Computed values

Task: estimate the anisotropic Eliashberg theory in r²SCAN result for ScCoB<sub>4</sub> [Cmmm] (spin-orbit: if heavy).
Answer: superconducting transition temperature from anisotropic Eliashberg theory in r2SCAN, including any correction for spin-orbit coupling 0.1 K